Simulation summary

Au₉CuIn₂ (P4/mmm) / r²SCAN / ⟨q_Bader⟩(Cu) 0.41 e / ⟨q_Bader⟩(Au) -0.25 e / ⟨q_Bader⟩(In) 0.92 e
BaKO₄U (I4mm) / r²SCAN+U / ⟨q_Bader⟩(K) 0.84 e / ⟨q_Bader⟩(Ba) 1.59 e / ⟨q_Bader⟩(U) 2.76 e / ⟨q_Bader⟩(O) -1.30 e
Ca₃Ge₂In₃Ir (P6̄2m) / r²SCAN / ⟨q_Bader⟩(Ca) 1.37 e / ⟨q_Bader⟩(Ir) -1.65 e / ⟨q_Bader⟩(In) 0.13 e / ⟨q_Bader⟩(Ge) -1.41 e
AuCuF₄ (I4/mcm) / r²SCAN / ⟨q_Bader⟩(Cu) 1.20 e / ⟨q_Bader⟩(Au) 1.35 e / ⟨q_Bader⟩(F) -0.64 e
Ba5Pd2AlO11 (Pnma) / r²SCAN / ⟨q_Bader⟩(Ba) 1.59 e / ⟨q_Bader⟩(Pd) 1.49 e / ⟨q_Bader⟩(Al) 2.54 e / ⟨q_Bader⟩(O) -1.22 e
Ag₄Al₃Mg (C2/m) / r²SCAN / ⟨q_Bader⟩(Mg) 1.59 e / ⟨q_Bader⟩(Ag) -1.10 e / ⟨q_Bader⟩(Al) 0.94 e
CsTlAgTe2 (C2/m) / r²SCAN+rVV10 / ⟨q_Bader⟩(Cs) 0.78 e / ⟨q_Bader⟩(Tl) 0.36 e / ⟨q_Bader⟩(Ag) 0.14 e / ⟨q_Bader⟩(Te) -0.64 e
Pt2Bi (C2/m) / r²SCAN / ⟨q_Bader⟩(Pt) -0.37 e / ⟨q_Bader⟩(Bi) 0.74 e
FePt₂ (P6̄2m) / r²SCAN / ⟨q_Bader⟩(Fe) 0.88 e / ⟨q_Bader⟩(Pt) -0.44 e
tetragonal Ge₂LaPt₂ / r²SCAN / ⟨q_Bader⟩(La) 1.65 e / ⟨q_Bader⟩(Pt) -1.10 e / ⟨q_Bader⟩(Ge) 0.27 e
NiRuSbO6 (P-31c) / r²SCAN+U / ⟨q_Bader⟩(Ni) 1.44 e / ⟨q_Bader⟩(Ru) 2.11 e / ⟨q_Bader⟩(Sb) 3.03 e / ⟨q_Bader⟩(O) -1.10 e
perovskite mercury titanate (R3̄c) / r²SCAN / ⟨q_Bader⟩(Hg) 1.12 e / ⟨q_Bader⟩(Ti) 2.37 e / ⟨q_Bader⟩(O) -1.16 e
Cu₂GaMg₃ (Fd3̄m) / r²SCAN / ⟨q_Bader⟩(Mg) 1.41 e / ⟨q_Bader⟩(Cu) -1.79 e / ⟨q_Bader⟩(Ga) -0.64 e
O₁₂PaRb₂Te₃ (R3̄m) / r²SCAN / ⟨q_Bader⟩(Rb) 0.92 e / ⟨q_Bader⟩(Pa) 3.00 e / ⟨q_Bader⟩(Te) 3.32 e / ⟨q_Bader⟩(O) -1.23 e
C₃H₁₂NNaO₈P₂ (P1̄) / r²SCAN+rVV10 / ⟨q_Bader⟩(Na) 0.90 e / ⟨q_Bader⟩(C) -0.11 e / ⟨q_Bader⟩(P) 3.61 e / ⟨q_Bader⟩(O) -1.45 e / ⟨q_Bader⟩(N) -1.15 e / ⟨q_Bader⟩(H) 0.42 e
Ag₂BaSeSnTe₃ (P1) / r²SCAN+rVV10 / ⟨q_Bader⟩(Ag) 0.17 e / ⟨q_Bader⟩(Ba) 1.46 e / ⟨q_Bader⟩(Sn) 0.92 e / ⟨q_Bader⟩(Te) -0.63 e / ⟨q_Bader⟩(Se) -0.84 e
Co₅NdP₃ (Pnma) / r²SCAN / ⟨q_Bader⟩(Nd) 1.53 e / ⟨q_Bader⟩(Co) 0.12 e / ⟨q_Bader⟩(P) -0.72 e
C₉H₂₀LiN₃O₂S (P1̄) / r²SCAN+rVV10 / ⟨q_Bader⟩(Li) 0.90 e / ⟨q_Bader⟩(C) 0.27 e / ⟨q_Bader⟩(O) -1.42 e / ⟨q_Bader⟩(N) -1.23 e / ⟨q_Bader⟩(H) 0.03 e / ⟨q_Bader⟩(S) 2.62 e
Mg2NbBO6 (Pnma) / r²SCAN / ⟨q_Bader⟩(Mg) 1.76 e / ⟨q_Bader⟩(Nb) 2.85 e / ⟨q_Bader⟩(B) 2.42 e / ⟨q_Bader⟩(O) -1.47 e
Br₄In₃Tl (Cmmm) / r²SCAN+rVV10 / ⟨q_Bader⟩(Tl) 0.66 e / ⟨q_Bader⟩(In) 0.72 e / ⟨q_Bader⟩(Br) -0.71 e
Cl₁₂Na₂Sr₅ (C2/m) / r²SCAN+rVV10 / ⟨q_Bader⟩(Na) 0.87 e / ⟨q_Bader⟩(Sr) 1.65 e / ⟨q_Bader⟩(Cl) -0.83 e
Ti₅Y (P6̄2m) / r²SCAN / ⟨q_Bader⟩(Y) 1.10 e / ⟨q_Bader⟩(Ti) -0.22 e
Se₄Ti₃ (P6₃/m) / r²SCAN / ⟨q_Bader⟩(Ti) 1.51 e / ⟨q_Bader⟩(Se) -1.13 e
Y3Rh2Au (P4/mmm) / r²SCAN / ⟨q_Bader⟩(Y) 1.65 e / ⟨q_Bader⟩(Rh) -1.71 e / ⟨q_Bader⟩(Au) -1.51 e